Calculated properties

NiCo₄Fe in #156 was studied in MEAM (force field), where its cell volume per atom equals 11.2 A^3/atom. BaCa2Ga2Al3 in P63/mmc was studied in r2SCAN meta-GGA (remark: metallic, and in good metals electrons carry most of the heat), where its bulk modulus divided by modulus of rigidity equals 1.37, its P-wave velocity V_P equals 5.07 km/s, its shear wave velocity equals 3.08 km/s, its mean sound velocity v_m equals 3.40 km/s, its Θ_D equals 350 K and its minimum phonon thermal conductivity equals 0.75 W m⁻¹ K⁻¹. Within r²SCAN+rVV10 with HSE06 band edges, Pm-3m CuAu3(100) on P21/m HfSe3(001) (remark: this method failed a lab check: a barrier's change between two metals on one substrate) is found to have an n-SBH of 0.116 eV and a p-SBH of 0.710 eV. Within r²SCAN+U, VP₂O₇ in #4 (at a temperature of 300 K) is found to have a lattice thermal conductivity κ_L in the a direction of 4.5 W m⁻¹ K⁻¹, a κ_ph ∥ b of 2.5 W m⁻¹ K⁻¹ and a c-axis phonon thermal conductivity k_ph of 3.3 W m⁻¹ K⁻¹. Within r2SCAN meta-GGA, zirconium titanate (ZrTiO₄) in #88 is found to have an energy above the convex hull of 13 meV atom⁻¹, a cohesive energy of 7.14 eV per atom and a crystal density of 5.23 g/cm3. In the lab, ZrTiO4 (orthorhombic, Pbcn) shows a density of 5.06 g/cm³. AlAg₆Zn in #187 (fixed MgAg₆Al cell) was studied in LDA (VWN), where its theoretical energy band gap equals 0.00 eV. paramelaconite (Cu₄O₃) was studied in r2SCAN meta-GGA, where its directionally averaged linear thermal expansion coefficient α_L at 1000 K equals 6.7 ×10⁻⁶ K⁻¹ and its directionally averaged linear thermal expansion coefficient α_L at 1300 K equals 6.8 ×10⁻⁶ K⁻¹. Neutral antisite Ta on the W sublattice (TaW) in AlWTa₂ in #123 (32 atoms per supercell, pure elements as reference) was studied in DFT (PBEsol), where its defect formation enthalpy ΔH_f equals -0.05 eV.